Q: What does r2SCAN give for BeLi2GeO4 [I-42m]?
A: The magnetic moment is 0.00 μB per formula unit.

Task: estimate the PBEsol+SOC result for TaW2ReSe8 [Pmm2].
Answer: net magnetic moment 0.05 μB/formula unit

Task: estimate the r2SCAN result for intermetallic Mn3Fe2Ni2 [Imm2] (remark: another spin order may be lower).
Answer: total magnetic moment 16.43 μB per formula unit

Task: estimate the BEEF-vdW result for Sr4Hf3RuO12 (strontium hafnium ruthenium oxide) [P4/mmm].
Answer: total spin moment 0.00 μB per formula unit

Q: What does PBE give for gamma-lithium orthothiophosphate?
A: The total spin moment is 0.00 μB/formula unit.

Task: estimate the r2SCAN result for Sc3Zr6Hg4B16 (scandium zirconium mercury boride) [C2/m].
Answer: total spin moment 0.00 μB per formula unit

Q: What does PBEsol give for intermetallic Mn13Sn3 [Pm-3m] (remark: doubtful; another spin order may be lower)?
A: The net moment per formula unit is 19.63 μB.

Task: estimate the vdW-DF-cx result for intermetallic VRuFe2 [P4/mmm] (remark: another spin order may be lower).
Answer: net magnetic moment 2.21 μB per formula unit

Task: estimate the r2SCAN+U result for Ti2Cu3Na6GeO12 [C2/m] (remark: the magnetic order is undecided).
Answer: magnetic moment 3.00 μB/formula unit

Task: estimate the rVV10 result for ZrV3S5Te3 [P3m1] (remark: another spin order may be lower).
Answer: net magnetic moment 3.39 μB per formula unit

Task: estimate the r2SCAN result for Mn3Ir4Ge (manganese iridium germanide) [R-3m].
Answer: total spin moment per formula unit 0.00 μB

Q: What does HSE12s give for AlNiO3 (aluminum nickel oxide) [R3c] (remark: another spin order may be lower)?
A: The net moment is 1.0 μB/formula unit.

Task: estimate the r2SCAN+rVV10 result for NbBi2Sb (niobium bismuth antimonide) [P-1].
Answer: total spin moment 0.00 μB/formula unit

Task: estimate the HSE06 result for Li5NbO5 (lithium niobium oxide) [C2/m].
Answer: total magnetic moment per formula unit 0.00 μB

Task: estimate the r2SCAN result for Ti2Zn3 [P4/m].
Answer: total magnetic moment per formula unit 0.00 μ_B

Task: estimate the r2SCAN+rVV10 result for Ca3SnTe4 (calcium tin telluride) [R-3m].
Answer: total magnetic moment 0.00 μB per formula unit

Q: What does r2SCAN give for manganese monoarsenide [P63/mmc]?
A: The total magnetic moment is 3.93 μB per formula unit.

Task: estimate the r2SCAN+rVV10 result for NiFe2Se3 [P-1].
Answer: total spin moment 0.00 μB/formula unit

Q: What does r2SCAN+U+rVV10 give for Ba3Ti2O7 (barium titanium oxide) [I4/mmm]?
A: The total spin moment is 0.00 μB/formula unit.

Task: estimate the PBE result for Y3Fe2In7 [R-3m] (remark: another spin order may be lower).
Answer: magnetic moment per formula unit 4.79 μB

Q: What does PBEsol give for intermetallic MnNi3 [I4/mmm]?
A: The total spin moment per formula unit is 4.43 μB.

Task: estimate the r2SCAN result for TiHfMg2Cu4O8 [C2/c].
Answer: total magnetic moment per formula unit 0.00 μB

Task: estimate the r2SCAN result for Ag2ZnRuO4 [P2/c] (remark: the magnetic order is undecided).
Answer: net moment per formula unit 2.0 μB

Task: estimate the LDA+SOC result for intermetallic Sc2Ru3Co [R-3m].
Answer: magnetic moment 0.31 μB per formula unit